Simulation summary

Ag2Ga2TeS3 (C2)
functional: r²SCAN
electron–LO-phonon coupling constant αe: 0.350
electron polaron binding energy Ep: 11 meV
electron polaron effective mass: 0.16 m0
Frohlich coupling strength for holes: 0.663
stabilisation energy of the hole polaron: 21 meV
average longitudinal optical (LO) phonon energy: 32 meV

KSmSe2 (R-3m)
functional: r²SCAN+rVV10 and r²SCAN
electron–LO-phonon coupling constant αe: 1.96
electron polaron binding energy Ep: 50 meV
electron polaron effective mass: 0.78 m0
Frohlich coupling strength for holes: 2.12
stabilisation energy of the hole polaron: 54 meV
hole-polaron mass m_pol: 1.0 m0

Y(SeO3)F (P21/m)
functional: r²SCAN
electron–LO-phonon coupling constant αe: 5.25
electron polaron binding energy Ep: 309 meV
Frohlich coupling strength for holes: 6.82
average longitudinal optical (LO) phonon energy: 54 meV

Mg4Te3Se (R3m)
functional: r²SCAN+rVV10 and r²SCAN
electron–LO-phonon coupling constant αe: 0.627
electron polaron binding energy Ep: 23 meV
electron polaron effective mass: 0.26 m0
average longitudinal optical (LO) phonon energy: 37 meV

CuAuS (Cmcm)
functional: r²SCAN
electron–LO-phonon coupling constant αe: 0.324
electron polaron binding energy Ep: 5.0 meV
electron polaron effective mass: 0.30 m0
Frohlich coupling strength for holes: 0.673
stabilisation energy of the hole polaron: 11 meV
hole-polaron mass m_pol: 1.3 m0

BaSb (P-6m2)
functional: r²SCAN+rVV10 and r²SCAN
electron–LO-phonon coupling constant αe: 0.566
electron polaron binding energy Ep: 8.9 meV
electron polaron effective mass: 0.15 m0
Frohlich coupling strength for holes: 0.875
stabilisation energy of the hole polaron: 14 meV
hole-polaron mass m_pol: 0.76 m0

Y3SbO7 (Cmcm)
functional: r²SCAN
electron–LO-phonon coupling constant αe: 2.62
electron polaron binding energy Ep: 153 meV
electron polaron effective mass: 0.98 m0
Frohlich coupling strength for holes: 4.37
stabilisation energy of the hole polaron: 268 meV
average longitudinal optical (LO) phonon energy: 56 meV

CuIn5Se4S4 (P-42m)
functional: r²SCAN+rVV10 and r²SCAN
electron–LO-phonon coupling constant αe: 0.465
electron polaron binding energy Ep: 10 meV
electron polaron effective mass: 0.15 m0
Frohlich coupling strength for holes: 1.60
stabilisation energy of the hole polaron: 36 meV
average longitudinal optical (LO) phonon energy: 22 meV

ZnSeO4 (Cmcm)
functional: r²SCAN
electron–LO-phonon coupling constant αe: 2.15
electron polaron binding energy Ep: 106 meV
electron polaron effective mass: 0.59 m0
Frohlich coupling strength for holes: 4.66
stabilisation energy of the hole polaron: 238 meV
hole-polaron mass m_pol: 7.3 m0

BaPb2BrF5 (P4/nmm)
functional: r²SCAN
electron–LO-phonon coupling constant αe: 3.65
electron polaron binding energy Ep: 119 meV
electron polaron effective mass: 1.1 m0
Frohlich coupling strength for holes: 7.38
average longitudinal optical (LO) phonon energy: 31 meV

RbCaAs (P4/nmm)
functional: r²SCAN+rVV10 and r²SCAN
electron–LO-phonon coupling constant αe: 1.51
electron polaron binding energy Ep: 25 meV
electron polaron effective mass: 0.34 m0
Frohlich coupling strength for holes: 4.31
stabilisation energy of the hole polaron: 75 meV
average longitudinal optical (LO) phonon energy: 16 meV

GaAlSe3 (Cmc21)
functional: r²SCAN+rVV10 and r²SCAN
electron–LO-phonon coupling constant αe: 0.657
electron polaron binding energy Ep: 26 meV
electron polaron effective mass: 0.45 m0
Frohlich coupling strength for holes: 1.28
stabilisation energy of the hole polaron: 51 meV
average longitudinal optical (LO) phonon energy: 39 meV

LiDyS2 (R-3m)
functional: r²SCAN
electron–LO-phonon coupling constant αe: 1.70
electron polaron binding energy Ep: 74 meV
electron polaron effective mass: 0.66 m0
Frohlich coupling strength for holes: 2.53
stabilisation energy of the hole polaron: 111 meV
hole-polaron mass m_pol: 1.9 m0

Ti2Ni2GaBi (I-42d)
functional: r²SCAN
electron–LO-phonon coupling constant αe: 0.199
electron polaron binding energy Ep: 6.9 meV
electron polaron effective mass: 0.88 m0
Frohlich coupling strength for holes: 0.265
stabilisation energy of the hole polaron: 9.2 meV

hexagonal BaBr2
functional: r²SCAN+rVV10 and r²SCAN
electron–LO-phonon coupling constant αe: 4.05
electron polaron binding energy Ep: 71 meV
electron polaron effective mass: 1.5 m0
Frohlich coupling strength for holes: 8.65
average longitudinal optical (LO) phonon energy: 16 meV

LiBeSb (P63mc)
functional: r²SCAN
electron–LO-phonon coupling constant αe: 0.354
electron polaron binding energy Ep: 14 meV
electron polaron effective mass: 0.38 m0
Frohlich coupling strength for holes: 0.257
stabilisation energy of the hole polaron: 10 meV
hole-polaron mass m_pol: 0.23 m0

CaHf(SO4)3 (R3c)
functional: r²SCAN
electron–LO-phonon coupling constant αe: 8.00
Frohlich coupling strength for holes: 12.8
average longitudinal optical (LO) phonon energy: 67 meV

Ge3N4 (I-43d)
functional: r²SCAN
electron–LO-phonon coupling constant αe: 0.641
electron polaron binding energy Ep: 50 meV
electron polaron effective mass: 0.25 m0
average longitudinal optical (LO) phonon energy: 78 meV

Zr3GeO8 (I-42m)
functional: r²SCAN
electron–LO-phonon coupling constant αe: 2.84
electron polaron binding energy Ep: 215 meV
electron polaron effective mass: 2.7 m0
Frohlich coupling strength for holes: 3.54
stabilisation energy of the hole polaron: 271 meV
hole-polaron mass m_pol: 5.2 m0

TiS3 (Cmcm)
functional: r²SCAN+rVV10 and r²SCAN
electron–LO-phonon coupling constant αe: 0.435
electron polaron binding energy Ep: 18 meV
electron polaron effective mass: 0.94 m0
Frohlich coupling strength for holes: 0.401
stabilisation energy of the hole polaron: 16 meV
hole-polaron mass m_pol: 0.75 m0

NdTm3S6 (P21/m)
functional: r²SCAN
electron–LO-phonon coupling constant αe: 1.51
electron polaron binding energy Ep: 58 meV
electron polaron effective mass: 0.92 m0
Frohlich coupling strength for holes: 1.63
stabilisation energy of the hole polaron: 62 meV
hole-polaron mass m_pol: 1.0 m0

dolomite (CaMg(CO3)2)
functional: r²SCAN
electron–LO-phonon coupling constant αe: 5.30
electron polaron binding energy Ep: 351 meV
electron polaron effective mass: 8.7 m0
Frohlich coupling strength for holes: 12.0
average longitudinal optical (LO) phonon energy: 62 meV

LiInSiO4 olivine
functional: r²SCAN
electron–LO-phonon coupling constant αe: 1.96
electron polaron binding energy Ep: 140 meV
electron polaron effective mass: 0.61 m0
Frohlich coupling strength for holes: 6.64
average longitudinal optical (LO) phonon energy: 70 meV

Y2MoO3(SeO3)3 (P-1)
functional: r²SCAN
electron–LO-phonon coupling constant αe: 6.93
Frohlich coupling strength for holes: 5.66
average longitudinal optical (LO) phonon energy: 62 meV